Computed values

With HSE06 hybrid DFT, we obtain for an AgInS₂(110)/CuBr(110) heterostructure (remark: not checked against measurements) a ΔE_v (AgInS₂ relative to CuBr) of -0.75 eV and a ΔE_c (AgInS₂ relative to CuBr) of -1.47 eV.
Calculations on a Li₃Sb(110)/CuGaS₂(101) heterostructure with r2SCAN+rVV10 with HSE06 band edges yield a ΔE_v (Li₃Sb relative to CuGaS₂) of 0.918 eV and a ΔE_c (Li₃Sb relative to CuGaS₂) of -0.237 eV.
With r2SCAN+rVV10 with HSE06 band edges, we obtain for a Ho₂O₃(100)/Zn₃Mo₂O₉(001) heterostructure (remark: 4f levels left out) a ΔE_v (Ho₂O₃ relative to Zn₃Mo₂O₉) of 0.44 eV and a ΔE_c (Ho₂O₃ relative to Zn₃Mo₂O₉) of 1.57 eV.
With r2SCAN+rVV10 with HSE06 band edges, we obtain for an IrF₃(011̄2)/TaON(100) heterostructure a ΔE_v (IrF₃ relative to TaON) of 0.858 eV and a ΔE_c (IrF₃ relative to TaON) of 1.01 eV.